Simulation summary

1. trigonal CaAl$_{12}$Si$_{4}$O$_{27}$ (P$\bar{3}$): r2SCAN meta-GGA computed band-gap energy 6.5 eV
2. monoclinic LaMoBO$_{6}$ (P2$_{1}$): HSE06 hybrid DFT computed band-gap energy 5.1 eV
3. orthorhombic TaAs (Pnma): DFT (PBEsol) computed band-gap energy 0.0 eV
4. tetragonal Ba$_{3}$Lu$_{2}$O$_{5}$Te (P4/mmm): r2SCAN meta-GGA computed band-gap energy 2.5 eV
5. monoclinic ordered Sn$_{0.25}$Si$_{0.25}$Ge$_{0.5}$ (Pm), +1% uniaxial strain along [010]: r2SCAN meta-GGA computed band-gap energy 0.0 eV
6. triclinic BaSc$_{2}$(SeO$_{3}$)$_{4}$ (P$\bar{1}$): GW (G0W0 from r²SCAN) computed band-gap energy 6.9 eV
7. monoclinic Sb$_{2}$AsTe (C2/m), +4.5% shear strain between [010] and [100]: HSE06 hybrid DFT computed band-gap energy 0.0 eV
8. triclinic KTcH$_{2}$F$_{8}$ (P$\bar{1}$): HSE06 hybrid DFT computed band-gap energy 2.4 eV